compound & symmetry & functional & remark & result \\
\hline
Zn$_{2}$ScO$_{2}$N & Cmcm & HSE06+D3 & - & volume of the unit cell (Z = 4) 279.8 Å³; volume per atom 11.66 Å³ \\
cobalt digermanide & I4/mcm & HSE & - & cell volume 161.3 Å³; number of formula units Z 4 \\
CH & P-3m1 & PBE+D3(BJ) & - & conventional cell volume 25.31 Å³; number of formula units Z 2; volume per atom 6.327 Å³ \\
Sn5CdS6 & C2/m & PET-OMAD-S (machine-learned potential) & - & unit-cell volume 552.4 Å³; number of formula units Z 2; volume per atom 23.02 Å³ \\
TiMo & Cmmm & CHGNet 0.3.0 (machine-learned potential) & - & volume of the unit cell 64.34 Å³; number of atoms in the cell 4 \\
cesium strontium chloride & P1 & PET-OMat-S (machine-learned potential) & doubtful & unit cell volume (5 atoms) 187.9 Å³ \\
SnPtS$_{4}$ & P2/c & r²SCAN & - & unit cell volume 532.1 Å³; number of atoms in the cell 24 \\
BaCaHf$_{2}$O$_{6}$ & Pmc2$_{1}$ & r²SCAN & - & volume of the conventional unit cell 274.6 Å³; number of formula units Z 2; volume per atom 13.73 Å³ \\
Fe$_{2}$Pt$_{2}$Ni$_{3}$ & Cmmm & MACE-MPA-0 (machine-learned potential) & - & conventional cell volume (14 atoms) 181.1 Å³ \\
Cu$_{3}$In & Pmmn & r²SCAN & - & unit cell volume 110.6 Å³; number of atoms in the cell 8; volume per atom 13.82 Å³ \\
Ca2SiO4 & Pbam & vdW-DF3-opt1 & - & volume of the unit cell (Z = 2) 154.2 Å³; volume per atom 11.01 Å³ \\
In$_{5}$Ga$_{3}$P$_{8}$ & C2/m & MACE-MPA-0 (machine-learned potential) & - & unit cell volume 620.6 Å³; number of formula units Z 2; volume per atom 19.39 Å³ \\
Ce$_{2}$Ni$_{3}$Si$_{5}$ & Ibam & r²SCAN & - & unit cell volume (40 atoms) 624.8 Å³; volume per atom 15.62 Å³ \\
PtZn$_{4}$Ag$_{4}$ & Cm & HISS & - & conventional cell volume (18 atoms) 286.2 Å³ \\
In$_{3}$Ga$_{2}$B$_{2}$As$_{7}$ & R3m & GFN1-xTB (tight binding) & - & cell volume V (hexagonal axes, Z = 3) 917.0 Å³ \\
quaternary Heusler VMnCoAl & F$\bar{4}$3m & SevenNet-0 (machine-learned potential) & - & volume of the conventional unit cell 194.6 Å³; number of formula units Z 4 \\